First-principles data

- copper(II) hexafluorotitanate (CuTiF6) (I4/mmm): HSE06 largest magnitude of the magnetisation integrated over one Cu-centred atomic sphere 0.86 μB
- CaFe2CmO6 (P-1): HSE06 largest absolute value of the integrated magnetization in a Cm atomic sphere 6.43 μB, largest magnitude of the magnetisation integrated over one Fe-centred atomic sphere 3.90 μB
- Sr2CrNbO6 (Fm-3m): HSE06 largest magnitude of the magnetisation integrated over one Cr-centred atomic sphere 2.39 μB
- Ba4CuRe2O12 (C2/m): HSE06 largest magnitude of the magnetisation integrated over one Cu-centred atomic sphere 0.78 μB